## In₀.₅Al₀.₅As₀.₅Sb₀.₅/GaSb interface, pseudomorphic on GaSb(110)
HSE06 + SOC results
barrier height for electrons going from In₀.₅Al₀.₅As₀.₅Sb₀.₅ to GaSb: 0.079 eV
barrier height for holes going from In₀.₅Al₀.₅As₀.₅Sb₀.₅ to GaSb: -0.510 eV
computed bandgap of In₀.₅Al₀.₅As₀.₅Sb₀.₅: 1.025 eV
computed bandgap of GaSb: 0.593 eV

## In₀.₅Al₀.₃₇₅Ga₀.₁₂₅As/In₀.₃₇₅Al₀.₅₆₂₅Ga₀.₀₆₂₅As₀.₉₃₇₅P₀.₀₆₂₅ interface, pseudomorphic on InP(001)
HSE06 + SOC results
barrier height for electrons going from In₀.₅Al₀.₃₇₅Ga₀.₁₂₅As to In₀.₃₇₅Al₀.₅₆₂₅Ga₀.₀₆₂₅As₀.₉₃₇₅P₀.₀₆₂₅: 0.267 eV
barrier height for holes going from In₀.₅Al₀.₃₇₅Ga₀.₁₂₅As to In₀.₃₇₅Al₀.₅₆₂₅Ga₀.₀₆₂₅As₀.₉₃₇₅P₀.₀₆₂₅: 0.055 eV
computed bandgap of In₀.₅Al₀.₃₇₅Ga₀.₁₂₅As: 1.194 eV
computed bandgap of In₀.₃₇₅Al₀.₅₆₂₅Ga₀.₀₆₂₅As₀.₉₃₇₅P₀.₀₆₂₅: 1.516 eV

## In₀.₆₂₅Ga₀.₃₇₅As/InP₀.₇₅Sb₀.₂₅ interface, pseudomorphic on In₀.₆₂₅Ga₀.₃₇₅As(001)
HSE06 + SOC results
barrier height for electrons going from In₀.₆₂₅Ga₀.₃₇₅As to InP₀.₇₅Sb₀.₂₅: 0.321 eV
barrier height for holes going from In₀.₆₂₅Ga₀.₃₇₅As to InP₀.₇₅Sb₀.₂₅: -0.131 eV
computed bandgap of In₀.₆₂₅Ga₀.₃₇₅As: 0.520 eV
computed bandgap of InP₀.₇₅Sb₀.₂₅: 0.710 eV

## In0.5Al0.5As/In0.3125Ga0.6875As0.125Sb0.875 on In0.75Al0.25As(110)
HSE06 + SOC results
barrier height for electrons going from In₀.₅Al₀.₅As to In₀.₃₁₂₅Ga₀.₆₈₇₅As₀.₁₂₅Sb₀.₈₇₅: 0.235 eV
barrier height for holes going from In₀.₅Al₀.₅As to In₀.₃₁₂₅Ga₀.₆₈₇₅As₀.₁₂₅Sb₀.₈₇₅: -1.04 eV
computed bandgap of In₀.₅Al₀.₅As: 1.16 eV
computed bandgap of In₀.₃₁₂₅Ga₀.₆₈₇₅As₀.₁₂₅Sb₀.₈₇₅: 0.347 eV

## GaAs/In₀.₃₁₂₅Al₀.₆₈₇₅As₀.₂₅P₀.₇₅ interface, pseudomorphic on GaAs(001)
HSE06 + SOC results
barrier height for electrons going from GaAs to In₀.₃₁₂₅Al₀.₆₈₇₅As₀.₂₅P₀.₇₅: 0.084 eV
barrier height for holes going from GaAs to In₀.₃₁₂₅Al₀.₆₈₇₅As₀.₂₅P₀.₇₅: 0.669 eV
computed bandgap of GaAs: 1.304 eV
computed bandgap of In₀.₃₁₂₅Al₀.₆₈₇₅As₀.₂₅P₀.₇₅: 2.057 eV

## LaAlO3/YGaO3 on LaAlO3(001)
a dielectric-dependent hybrid + SOC results
remark: this method failed a lab check: barrier for electrons
barrier height for electrons going from LaAlO₃ to YGaO₃: 0.637 eV

## In₀.₈₇₅Al₀.₀₆₂₅Ga₀.₀₆₂₅Sb/InSb interface, pseudomorphic on InSb(001)
HSE06 + SOC results
barrier height for electrons going from In₀.₈₇₅Al₀.₀₆₂₅Ga₀.₀₆₂₅Sb to InSb: -0.027 eV
barrier height for holes going from In₀.₈₇₅Al₀.₀₆₂₅Ga₀.₀₆₂₅Sb to InSb: 0.007 eV
computed bandgap of In₀.₈₇₅Al₀.₀₆₂₅Ga₀.₀₆₂₅Sb: 0.097 eV
computed bandgap of InSb: 0.077 eV

## In₀.₂₅Ga₀.₇₅N/In₀.₀₆₂₅Al₀.₉₃₇₅N interface, pseudomorphic on GaN(0001)
HSE06 + SOC results
barrier height for electrons going from In₀.₂₅Ga₀.₇₅N to In₀.₀₆₂₅Al₀.₉₃₇₅N: 1.642 eV
computed bandgap of In₀.₂₅Ga₀.₇₅N: 2.295 eV
computed bandgap of In₀.₀₆₂₅Al₀.₉₃₇₅N: 4.718 eV

## Y₀.₅Bi₀.₅ScO₃/BiGaO₃ interface, pseudomorphic on SrTiO₃(001)
a dielectric-dependent hybrid + SOC results
remark: this method failed a lab check: barrier for electrons
barrier height for electrons going from Y₀.₅Bi₀.₅ScO₃ to BiGaO₃: -0.976 eV

## K₀.₅Ag₀.₅Nb₀.₇₅Sb₀.₂₅O₃/PbZrO₃ interface, pseudomorphic on PrScO₃(001)
a dielectric-dependent hybrid + SOC results
remark: this method failed a lab check: barrier for electrons
barrier height for electrons going from K₀.₅Ag₀.₅Nb₀.₇₅Sb₀.₂₅O₃ to PbZrO₃: 1.193 eV

## Zn0.5Cd0.5Se/Hg0.25Cd0.625Mg0.125S on Zn0.75Cd0.25Se(001)
HSE06 + SOC results
barrier height for electrons going from Zn₀.₅Cd₀.₅Se to Hg₀.₂₅Cd₀.₆₂₅Mg₀.₁₂₅S: -0.434 eV
barrier height for holes going from Zn₀.₅Cd₀.₅Se to Hg₀.₂₅Cd₀.₆₂₅Mg₀.₁₂₅S: 0.514 eV
computed bandgap of Zn₀.₅Cd₀.₅Se: 1.73 eV
computed bandgap of Hg₀.₂₅Cd₀.₆₂₅Mg₀.₁₂₅S: 1.81 eV

## Zn₀.₃₁₂₅Cd₀.₆₈₇₅S₀.₇₅Se₀.₂₅/CdS interface, pseudomorphic on InP(001)
HSE06 + SOC results
barrier height for electrons going from Zn₀.₃₁₂₅Cd₀.₆₈₇₅S₀.₇₅Se₀.₂₅ to CdS: -0.172 eV
barrier height for holes going from Zn₀.₃₁₂₅Cd₀.₆₈₇₅S₀.₇₅Se₀.₂₅ to CdS: 0.254 eV
computed bandgap of Zn₀.₃₁₂₅Cd₀.₆₈₇₅S₀.₇₅Se₀.₂₅: 2.010 eV
computed bandgap of CdS: 2.092 eV